We ran r2SCAN+rVV10 on C₁₈H₁₀Cr₂O₆ in P2₁/c and found that its formation energy is -0.28 eV per atom.
When ordered In₀.₂₅Ga₀.₇₅Sb in P4̄3m is calculated with r2SCAN+rVV10, the mean atomic volume is 29.9 Å³ per atom.
When Sc3Zr4TaN8 in R-3m is calculated with r2SCAN meta-GGA, the unscreened plasma energy of the conduction electrons is 6.04 eV, the minimum unscreened plasma energy over polarizations is 5.94 eV, the position of the lowest plasmon resonance is 2.77 eV, the optical transparency window width ΔE above the plasmon is 0.00 eV, the −Re(ε)/Im(ε) at a wavelength of 633 nm is 6.3 and the α_s (opaque sample) is 20 %.
When an isolated As solute atom in alpha-MoSi₂ in I4/mmm is calculated with r2SCAN meta-GGA (remark: it replaces Si), the dissolution energy at saturation is 0.70 eV and the relaxation volume ΔV_rel is 2.8 Å³ per solute atom.
When the (100) surface of anti-Th3P4-type Nd₄Sb₃ is calculated with r2SCAN+rVV10, the specific surface energy is 1.08 J m-2.
We ran SCAN on LuAg₂ in I4/mmm and found that its formation energy is -0.36 eV per atom.
When Ca2MgO3 in P-3m1 (at 600 K) is calculated with r2SCAN meta-GGA, the upper cut-off frequency enclosing 50% of the integrated spectral thermal conductivity κ(ω) for 100 nm grains is 178 1/cm and the upper cut-off frequency enclosing 90% of the integrated spectral thermal conductivity κ(ω) for 100 nm grains is 362 1/cm.
We ran r2SCAN+rVV10 on C₆H₅AsN₂S₂ in P1̄ and found that its DOS effective mass m_d* of the conduction band is 3.4 m_0, its effective density of states in the conduction band at 300 K is 1.6e+20 per cm³, its ΔE to next CB is 0.30 eV, its hole eff. mass is 2.3 m_0, its hole density-of-states effective mass is 2.4 m_0 and its hole effective density of states (Nv) at 300 K is 9.6e+19 per cm³.
We ran r2SCAN+rVV10 with HSE06 band edges on R-3 SbI3(0001) on R-3m Ge4As2Te7(0001) and found that its VBM of SbI₃ relative to Ge₄As₂Te₇ is -1.72 eV and its CBM of SbI₃ relative to Ge₄As₂Te₇ is 0.301 eV.
We ran r2SCAN meta-GGA on CuPd2F6 in Pbcn and found that its maximum on-site magnetic moment is 1.35 Bohr magnetons, its net magnetization is 0.00 T and its min(E_non-FM) − E_FM is -70 meV per magnetic atom.
When TiPd3 in I4/mmm is calculated with HSE06 hybrid DFT, the density of electronic states g(E) within roughly 0.2 eV on either side of the Fermi level is 0.299 states/eV per atom and the average v_F is 5.527 10⁵ m/s.
When NiIrPt in P4/nmm is calculated with r2SCAN meta-GGA, the mean atomic volume is 13.4 Å³ per atom.
When BaLa₂Ru in R3m is calculated with MACE-MPA-0 (machine-learned potential), the min. optical phonon freq. at Γ (imag. as negative) is 26.40 1/cm.
We ran r2SCAN meta-GGA on GdN in Fm-3m and found that its ratio of absorption cross-section to particle volume for a small sphere suspended in water at wavelengths of 400 to 700 nm is 11 μm²/μm³ and its ratio of absorption cross-section to particle volume for a small sphere suspended in water at wavelengths of 700 to 1350 nm is 4.7 μm²/μm³.
We ran HSE06 hybrid DFT on a Zn-for-Hg substitution (Zn_Hg) in BaHg₂ in Imma (site fraction 1/16) and found that its substitutional energy is 0.55 eV.
When the β-Ga1.5Al0.5O3–β-AlGaO3 heterointerface on a (010) β-Ga1.5Al0.5O3 substrate is calculated with a dielectric-dependent hybrid + spin-orbit coupling, the CBM of β-AlGaO3 relative to β-Ga1.5Al0.5O3 is 0.616 eV, the calculated energy gap of β-Ga1.5Al0.5O3 is 5.58 eV and the calculated energy gap of β-AlGaO₃ is 6.26 eV.
When PdGaF₆ in P1̄ is calculated with HSE06 hybrid DFT, the density of electronic states g(E) within roughly 0.2 eV on either side of the Fermi level is 0.507 states/eV per atom.
We ran r2SCAN meta-GGA on Tc₃Al/amorphous SiO₂ (remark: a learned potential made the glass) and found that its EWF is 4.23 eV, its work function of the metal surface exposed by separating the interface is 4.28 eV and its unrelaxed work of separation is 1.05 J m-2.
When Ge₂Se₅ in I4₁cd is calculated with r2SCAN+rVV10, the formation energy is -0.25 eV per atom.
We ran r2SCAN+D3(BJ) on a Sb-for-Se substitution (Sb_Se) (site 4 of 4) in Zr₃S₂Se₄ in P3m1 (site fraction 1/16) (remark: doubtful: the moment doesn't fit the electron count, so bands are partly filled on this k-mesh) and found that its calculated gap between the highest occupied and lowest unoccupied levels is 0.000 eV.
When Sn2P3O10 in P21/m is calculated with r2SCAN meta-GGA, the number of electrons in occupied 2p states per O atom is 4.9 and the occupied O 2p band center relative to the Fermi level is -5.12 eV.
We ran r2SCAN meta-GGA on HoPd₃S₄ in Pm3̄n and found that its principal EFG component V_zz at the Ho site is 0.00 ×10²¹ V/m², its principal EFG component V_zz at the S site is -10.1 ×10²¹ V/m², its asymmetry parameter η of the S EFG tensor is 0.00, its S quadrupolar coupling magnitude is 16.9 MHz and its position of the highest-frequency peak in the sulfur NQR spectrum is 8.45 MHz.
When UCo₄B in P6/mmm is calculated with r2SCAN meta-GGA, the imaginary part of the interband dielectric function at 3 eV is 19 and the imaginary part of the interband dielectric function at 5 eV is 8.3.
We ran r2SCAN meta-GGA on BaZn₂ in C2/c and found that its superconducting transition temperature for μ* = 0.10 is 2.7 K and its superconducting transition temperature for μ* = 0.16 is 1.4 K.
We ran r2SCAN with HSE06 band edges on the Li interstitial (Liᵢ) in Na₂PtH₆ in Fm3̄m (chemical potentials set by the host's decomposition products) and found that its defect formation energy E^f for a mid-gap Fermi level is -0.92 eV.
We ran WC on Ta₅Pt in Cmmm and found that its density of electronic states g(E) within roughly 0.2 eV on either side of the Fermi level is 0.754 states/eV per atom.
When Pnnm PtO2(100) on Pnma GeSe(100) is calculated with r2SCAN+rVV10, the separation work is 1.95 J m-2, the shortest film–substrate distance is 1.85 Å and the interfacial dipole energy is 1.92 eV.
When SnGe4Se3Te2 in I4mm (+2% biaxial strain in the (110) plane) is calculated with GGA-PBEsol (remark: doubtful: the gap is so narrow that the bands may be inverted), the electron band mass is 0.14 m_0.
When MnCr₂Se₃S in Cm is calculated with r2SCAN meta-GGA, the elastic stiffness constant C11 is 106 GPa, the elastic stiffness constant C12 is 44.3 GPa, the elastic stiffness constant C13 is 32.8 GPa, the elastic stiffness constant C22 is 138 GPa, the elastic stiffness constant C23 is 35.0 GPa and the elastic stiffness constant C33 is 119 GPa.
When BaCa₂Au in Immm is calculated with r2SCAN meta-GGA, the Fermi-level DOS projected onto Ba 5d orbitals (per eV per Ba atom) is 1.06, the Fermi-level DOS projected onto Ca 3d orbitals (per eV per Ca atom) is 0.61 and the Fermi-level DOS projected onto Au 5d orbitals (per eV per Au atom) is 0.047.
We ran r2SCAN meta-GGA on ZrCoCu in Cmcm and found that its resistivity × MFP, worst axis is 14.0 ×10⁻¹⁶ Ω m².
We ran r2SCAN shifted to the HSE06 gap + spin-orbit coupling on Li6AsS5At in P1 and found that its refractive index n (λ → ∞) is 2.06, its high-frequency dielectric constant ε_∞ is 4.26, its refractive index at 589 nm is 2.15, its birefringence in the long-wavelength limit is 0.016, its refractive-index anisotropy at 589 nm is 0.020 and its photon energy at which the direct absorption coefficient reaches 1 μm⁻¹ is 3.20 eV.